Computed values

The (10-10) surface of Zr3RhGa5 (P-62m) (5.7 Å film) was studied in PET-OMat-S (machine-learned potential), where its surface energy σ equals 1.45 J m⁻².
Within r2SCAN, AlPd2La2 (Immm) (remark: metallic, and in good metals electrons carry most of the heat) is found to have a Pugh ratio (K/G) of 3.24, a longitudinal sound velocity of 3.95 km/s, a S-wave velocity VS of 1.85 km/s, an average speed of sound of 2.08 km/s, a Debye characteristic temperature of 217 K and a minimum phonon thermal conductivity of 0.52 W/m-K.
Within r2SCAN, InAu2Bi (Pm) (at 8 GPa) is found to have a wavenumber of the lowest-lying optical phonon at the Brillouin zone centre (negative if imaginary) of 26.26 cm⁻¹.
Within r2SCAN, ZnCuTi (P-6m2) is found to have a plasma frequency of 4.28 eV, a square root of the mean-square Fermi velocity of 4.04 ×10⁵ m/s, a ρ0 × λ of 11.5 ×10⁻¹⁶ Ω m², a lowest free-carrier plasma energy of 2.49 eV, a highest plasma frequency ωp in any direction of 6.53 eV and a product of resistivity and electron mean free path along the most favourable axis of 5.24 ×10⁻¹⁶ Ω m².